Task: estimate the r²SCAN result for ordered CaHf0.5Zr0.5As2 (P2/m).
Answer: states at Fermi level with spin-orbit coupling 0.12 per eV per atom

Task: estimate the r²SCAN result for cubic lutetium oxide.
Answer: electron effective mass 0.45 m_e

Task: estimate the GAM result for Cu6BSn2 (Fm-3m).
Answer: lowest optical phonon at the zone centre (negative if imaginary) 54.55 cm⁻¹

Task: estimate the r2SCAN-L result for PdCu6Ge (P-6m2).
Answer: calculated band gap 0.00 eV

Task: estimate the rVV10 result for Ca2Ga2S5 (P-3m1).
Answer: hole mass (harmonic mean over directions) 0.645 m_e, shear modulus (Hill average) 21.31 GPa, Young's modulus (Hill average) 54.77 GPa, elastic constant C11 86.25 GPa and elastic constant C12 34.49 GPa

Task: estimate the GAM result for a substitutional Te impurity at the Sb site in CdSb2 (I4_122) (1 out of 16).
Answer: calculated gap between filled and empty levels 0.000 eV

Task: estimate the r²SCAN result for LiMnAs (P4/nmm).
Answer: electron density of states mass 1.2 m_e, effective density of conduction states at 300 K 3.5e+19 per cm³, distance to the next conduction band of its spin 0.00 eV, hole mass 0.97 m_e, hole density of states mass 2.3 m_e and effective density of valence states at 300 K 8.6e+19 per cm³

Task: estimate the r²SCAN result for FrZn2F6 (P-31m).
Answer: plasma frequency 0.38 eV, rms Fermi velocity 0.46 ×10⁵ m/s, resistivity times mean free path 185 ×10⁻¹⁶ Ω m², lowest plasma frequency 0.19 eV, highest plasma frequency 0.44 eV and resistivity times mean free path along best axis 136 ×10⁻¹⁶ Ω m²

Task: estimate the r²SCAN result for IrO2 (P42/mnm) (at 600 K) (remark: metallic, and in good metals electrons carry most of the heat; by r2SCAN, their part is 85 W/(m K) at 300 K; the lattice part leaves out scattering by electrons, so may be too high).
Answer: lattice thermal conductivity 69 W/(m K), isotopically pure lattice thermal conductivity 70 W/(m K), lattice thermal conductivity in 100 nm grains 37 W/(m K), lattice thermal diffusivity 20 mm²/s, isochoric heat capacity 3.50 MJ/(m³ K) and heat capacity weighted anharmonic linewidth percent of frequency 0.71

Task: estimate the r²SCAN result for LiFeP (P4/nmm).
Answer: states at the Fermi level per eV per atom of its element (Fe 3d) 0.23 and states at the Fermi level per eV per atom of its element (P 3p) 0.043

Task: estimate the HSE06+SOC result for conduction electrons in β-bismuth trifluoride.
Answer: Seebeck coefficient at 900 K (doping 1e+18 per cm³) -803 μV/K, Seebeck coefficient at 900 K (doping 1e+19 per cm³) -605 μV/K, Seebeck coefficient at 900 K (doping 1e+20 per cm³) -406 μV/K and Seebeck coefficient at 900 K (doping 1e+21 per cm³) -210 μV/K

Task: estimate the r2SCAN+rVV10 result for KBaHgBi (F-43m).
Answer: electron density of states mass 1.3 m_e, effective density of conduction states at 300 K 3.5e+19 per cm³, distance to the next conduction band 1.13 eV, hole mass 0.41 m_e, hole density of states mass 2.1 m_e and effective density of valence states at 300 K 7.4e+19 per cm³